Computed values

Formula; Space group; System; experiment; Functional; Remark; Result
Ge2V; No. 139; -; -; DFT (r2SCAN); -; "D(E) averaged from about 0.2 eV below to about 0.2 eV above EF 0.409 states/eV per atom; Fermi-surface average of vF 5.158 10⁵ m/s; arithmetic mean of the Voigt and Reuss shear moduli 114.5 GPa; VRH Young's modulus 271.7 GPa; elastic constant C11 231.3 GPa; elastic constant C12 122.2 GPa"
γ-SeO2; Pmc21; -3% biaxial strain in the (001) plane; -; DFT (r2SCAN); -; computed minimum direct energy gap 4.306 eV
Cu2ZnSn0.125Ge0.875S4; No. 82; random mixed crystal; -; DFT (r2SCAN); -; V/N 19 Å³/atom
AlYZn3; No. 107; -; -; DFT (r2SCAN); -; formation energy per atom -0.4 eV per atom
Ba2LaMnTe5; No. 36; -; -; r2SCAN+rVV10; -; "occupation n_5p per Ba atom 6.0; centroid of the occupied Ba 5p PDOS (E_VBM = 0) -12.95 eV; occupation n_5d per La atom 1.9; occupation n_4f per La atom 0.2; centroid of the occupied La 4f PDOS (E_VBM = 0) -1.02 eV; occupation n_3d per Mn atom 5.4"
CuLiNpTe3; No. 51; -; -; r2SCAN+rVV10; -; "largest spin magnetic moment in an atom-centered sphere 3.35 Bohr magnetons; min E(other magnetic orders) − min E(altermagnetic orders) -2.2 meV per magnetic atom"
3C-CSi; No. 216; Ca atom occupying a Si lattice site (Ca_Si); -; r2SCAN with HSE06 band edges; -; FWHM at 300 K of the luminescence from electron capture by a centre of charge +1 0.39 eV
ferroelectric LiNbO3; No. 161; +2% biaxial strain in the (0001) plane; unstrained LiNbO3 (R3c): static permittivity = 28 (single crystal, 298 K, component along modulating field); DFT-PBEsol; -; static dielectric constant κ 43
O3PdSr; No. 12; +1% biaxial strain in the (010) plane; -; DFT (r2SCAN); -; "longest Pd–neighbour distance in the first coordination sphere 2.030 Å; out-of-plane strain ε⊥ for the (010) orientation -0.656 %"
Hg4Se3S; P-43m; -; -; r2SCANh; -; net magnetization 0.0 Bohr magnetons per atom
CaCu2La2; No. 127; -; -; DFT (r2SCAN); -; "Im ε_inter at ħω = 0.5 eV 80; Im ε_inter at ħω = 0.75 eV 50; Im ε_inter at ħω = 1 eV 36; Im ε_inter at ħω = 1.25 eV 26; Im ε_inter at ħω = 1.5 eV 22; Im ε_inter at ħω = 2 eV 11"
non-crystalline zirconium-aluminum-oxygen (18.2 at.% Zr, 18.2 at.% Al and 63.6 at.% O); -; C atom occupying an Al site (C_Al); -; hybrid DFT (HSE06); "this method missed its lab check; a learned potential made the glass"; site-to-site standard deviation of the vertical transition level (0 → +1) relative to the valence band maximum 0.70 eV
AgO2Y; No. 194; at 600 K; -; DFT (r2SCAN); -; "lattice thermal conductivity along the a axis 6.2 W m⁻¹ K⁻¹; κL along b 6.2 W m⁻¹ K⁻¹; κph ∥ c 11 W m⁻¹ K⁻¹"
Cl4Nb; No. 12; (2 0 -1) facet, 3 Cl termination above Cl, from the bulk band edges; -; r2SCAN+rVV10; -; surface EA 5.5 eV
PScTa; No. 62; -; -; DFT (r2SCAN); -; "DOS at EF with SOC 0.39 per eV per atom; cohesive energy including spin-orbit coupling 6.05 eV per atom"
AgCa2NNi; No. 123; -; -; DFT (r2SCAN); -; "volume-normalized absorption cross section of a small nanosphere in water (400–700 nm) 26 μm²/μm³; volume-normalized absorption cross section of a small nanosphere in water (700–1350 nm) 5.4 μm²/μm³"
K2CuAs; Cmcm; holes; -; HSE06 with spin–orbit coupling; -; "peak τ-scaled power factor σS²/τ at 300 K 9.1 ×10¹⁰ W/(m K² s); peak τ-scaled power factor σS²/τ at 600 K 19 ×10¹⁰ W/(m K² s); peak τ-scaled power factor σS²/τ at 900 K 26 ×10¹⁰ W/(m K² s)"
Na3PSe4; Pmn21; -; -; DFT-PBEsol; -; effective mass of electrons 0.38 m_0
TbTiVN4; P-1; -; -; r2SCAN+rVV10; -; "D_calc 5.51 g/cm^3; signed distance to the hull of all other phases (positive above) 27 meV atom⁻¹"
AlNb; No. 65; -; -; DFT (r2SCAN); metallic, and in good metals electrons carry most of the heat; "electronic thermal conductivity κe at 300 K estimated using the Wiedemann-Franz law 73 W m⁻¹ K⁻¹; Pugh's ratio B/G 2.05; longitudinal speed of sound 6.52 km s⁻¹; shear-wave speed cs 3.55 km s⁻¹; mean sound velocity vm 3.96 km s⁻¹; Debye temperature 461 K; κL,min 1.2 W m⁻¹ K⁻¹"
SSeZr; No. 156; -; -; HSE06 with spin–orbit coupling; -; 900 K thermoelectric power (TEP) without doping 2 μV/K
BiFrTe2; No. 166; -; -; r2SCAN+rVV10; -; V/N 41 Å³/atom
AlNY2Zr; No. 123; -; -; DFT (r2SCAN); -; "average net Bader charge per Y atom 1.47 e; average net Bader charge per Zr atom 1.02 e; average net Bader charge per Al atom -1.90 e; average net Bader charge per N atom -2.06 e"
Fe4Si3Ti; No. 123; free holes; -; HSE06 with spin–orbit coupling; -; "S (300 K, doping 1e+18 cm⁻³) 487 μV/K; S (300 K, doping 1e+19 cm⁻³) 298 μV/K; S (300 K, doping 1e+20 cm⁻³) 141 μV/K"
Cr2N; No. 13; -; -; DFT (r2SCAN); -; "Pugh's ratio B/G 1.40; longitudinal speed of sound 6.95 km s⁻¹; shear-wave speed cs 4.21 km s⁻¹; mean sound velocity vm 4.65 km s⁻¹; Debye temperature 628 K; κL,min 1.8 W m⁻¹ K⁻¹"
rhombohedral AlLaO3; -; Sr–vacancy complex (Sr_La–V_La); -; hybrid DFT (HSE06); "Sr_La–v_La(-2) has rearranged away from the named sites; the host may rearrange around Sr_La–v_La(-2)"; association energy (Sr_La^- + V_La^- -> (Sr_La-V_La)^2-, positive means attraction) 0.05 eV
P-6m2 WN(10-10) on Cmcm Sr2Ta2O7(010); -; -; -; r2SCAN+rVV10 with HSE06 band edges; this method failed a lab check: a barrier's change between two metals on one substrate; "n-type Schottky barrier height 0.46 eV; p-type Schottky barrier height 3.90 eV"
CrSb2S4Br; C2/m; -; -; r2SCAN+rVV10 shifted to the HSE06 gap; -; "principal index of refraction at λ = 589 nm with vibration direction 18° from c 3.48; refractive index n at 45° from [100] (λ = 589 nm) 3.75; real part of the refractive index for E ∥ b at 589 nm 4.16"
hexagonal Na3P; P63/mmc; -; -; HSE06 with spin–orbit coupling; -; "600 K thermoelectric power (TEP) without doping -761 μV/K; 900 K thermoelectric power (TEP) without doping -487 μV/K"
Cd7In3O2; Cmmm; -; -; MACE-MPA-0 (machine-learned potential); -; formation energy per atom -0.2 eV per atom
F7SnY; No. 14; S atom occupying a F lattice site (S_F), site 4e at 0.02 0.74 0.95, in the growth that favours it most; -; r2SCAN with HSE06 band edges; further charges may be stable; "defect formation energy of the +3 charge state for EF at the valence band edge -5.59 eV; defect formation energy of the +2 charge state for EF at the valence band edge -3.84 eV; defect formation energy of the +1 charge state for EF at the valence band edge -0.99 eV; defect formation energy of the 0 charge state for EF at the valence band edge 2.23 eV; defect formation energy of the -1 charge state for EF at the valence band edge 7.19 eV"
CoF6MgNi; No. 163; -; -; r2SCAN+U; -; "average second-order on-site IFC of Mg atoms 203 N/m; average second-order on-site IFC of Ni atoms 204 N/m; average second-order on-site IFC of Co atoms 222 N/m; average second-order on-site IFC of F atoms 124 N/m"